First-principles data

HSE06 gives NiWO4 in P2/c a highest zone-center phonon frequency with LO-TO splitting of 923 cm-1.

r²SCAN predicts that rhombohedral Sc2HfZr4 in R3m, no. 160 has a heat of formation of 0.0 eV/atom.